Calculated properties

compound, symmetry, theory, remark, result, expt.
SnSSe, #24, r2SCAN, -, density 4.127 g/cm³; mean distance to the nearest neighbour 2.460 Å; lattice constant a 5.938 Å; lattice constant b 6.120 Å; lattice constant c 10.17 Å; mean distance from the Sn site to its 4 nearest neighbours 2.479 Å, -
CoTa₃B₄, #12, r2SCAN, -, density 12.91 g/cm³; energy above competing phases 38 meV/atom; cohesive energy 7.39 eV/atom; states at Fermi level 0.29 per eV per atom, -
Te2Se, P31, r2SCAN+rVV10, -, density 5.79 g/cm³; cohesive energy 2.57 eV/atom, -
CaBeO2, P212121, r2SCAN, -, density 3.34 g/cm³; energy above competing phases 161 meV/atom; cohesive energy 5.83 eV/atom, -
AlCu₁₄Sc, #123, r2SCAN, -, density 8.18 g/cm³; energy above competing phases 59 meV/atom; cohesive energy 3.94 eV/atom; states at Fermi level 0.30 per eV per atom, -
Ga₅Cu₂O₂N, #9, r2SCAN, -, density 6.31 g/cm³; energy above competing phases 59 meV/atom; cohesive energy 4.07 eV/atom, -
amorphous Hf₀.₅₅Al₀.₄₅O₁.₇₇₅, -, r2SCAN+rVV10, a learned potential made the glass, density 7.24 g/cm³, -
PbTe₂, #58, r2SCAN+rVV10, elastically unstable, density 6.68 g/cm³, -
BiLaLi₂Te₄, #10, r2SCAN, -, density 5.836 g/cm³; mean distance to the nearest neighbour 3.096 Å; lattice constant a 7.578 Å; lattice constant b 4.490 Å; lattice constant c 7.754 Å; β of the conventional cell 109.9 °, -
La₈P₄S₃, #166, r2SCAN+rVV10, -, density 5.24 g/cm³; energy above competing phases 31 meV/atom; cohesive energy 5.80 eV/atom; states at Fermi level 0.51 per eV per atom, -
zinc diiodide (ZnI₂), #156, r2SCAN+rVV10, -, density 4.95 g/cm³; energy above competing phases 154 meV/atom; cohesive energy 2.05 eV/atom, ZnI2 (I41/acd): cohesive energy 1.91 eV per atom (heats of formation); ZnI2 (cubic): density 4.666 g/cm³ (287.35 K)
amorphous Hf₀.₅₅Al₀.₂₅Si₀.₁₃Ti₀.₀₇O₁.₈₇₅, -, r2SCAN+rVV10, a learned potential made the glass, density 6.857 g/cm³; Young's modulus 134.154 GPa; mean coordination of the cations 5.570; mean bond length 1.989 Å; formation energy -3.463 eV/atom, -
amorphous Al67Hf17Mg16 oxide, -, r2SCAN+rVV10, a learned potential made the glass, density 4.596 g/cm³; Young's modulus 153.798 GPa; mean coordination of the cations 4.907; mean bond length 1.906 Å; formation energy -3.289 eV/atom, -
CaLa3Ga2, Pmc21, r2SCAN, -, density 5.61 g/cm³, -
amorphous Al₀.₆₉Si₀.₃₁O₁.₆₅₅, -, r2SCAN+rVV10, a learned potential made the glass, density 2.896 g/cm³; Young's modulus 115.488 GPa; mean coordination of the cations 4.385; mean bond length 1.756 Å; formation energy -3.100 eV/atom, -
Cu₄Ni, #84, PBEsol, -, density 9.359 g/cm³; mean distance to the nearest neighbour 2.484 Å; lattice constant a 5.638 Å; lattice constant c 6.985 Å; mean distance from the Ni site to its 12 nearest neighbours 2.500 Å, -
AlAgF₆, #148, r2SCAN, -, density 4.375 g/cm³; mean distance to the nearest neighbour 1.843 Å; lattice constant a 4.918 Å; lattice constant c 13.53 Å; mean distance from the Ag site to its 6 nearest neighbours 2.089 Å, -
Fe₂Cs₃F₉, #194, r2SCAN+U, -, density 4.40 g/cm³; energy above competing phases 0 meV/atom, -
amorphous Ge₃₆Se₂₆.₄Si₉Te₂₈.₆, -, a learned potential, -, density 4.670 g/cm³; number density 32.693 atoms/nm³; mean coordination 2.956, -
Ir₂La₄Br, #166, r2SCAN+D4, -, density 7.60 g/cm³; energy above competing phases 22 meV/atom; states at Fermi level 0.58 per eV per atom, -
HfSb₅Se₁₂, #2, r2SCAN+rVV10, -, density 5.63 g/cm³; energy above competing phases 84 meV/atom; cohesive energy 3.33 eV/atom, -
ε-dititanium nitride, -, r2SCAN, -, density 4.95 g/cm³; energy above competing phases -52 meV/atom; cohesive energy 6.18 eV/atom; states at Fermi level 0.45 per eV per atom, density 4.91 g/cm³ (X-ray density)
MgK₂Sb, #129, r2SCAN, -, density 2.22 g/cm³; energy above competing phases 39 meV/atom; cohesive energy 2.01 eV/atom; states at Fermi level 0.27 per eV per atom, -
GaV3O9, C2/c, r2SCAN+U, -, density 3.12 g/cm³; energy above competing phases 5 meV/atom, -